First-principles data

| crystal | space group | system | method | RPBE adsorption energy of CO [eV] |
|---|---|---|---|---|
| Zr5Sb3S | P6_3/mcm | (10-10) face, slab: large | RPBE | -1.96 |